DFT results

| Compound | Method | Remark | Valence-band offset (bottom layer minus the top layer) [eV] |
|---|---|---|---|
| GaSe/PtSe2 bilayer | r²SCAN+rVV10 with HSE06 band edges | this method failed a lab check: barrier for holes | 0.548 |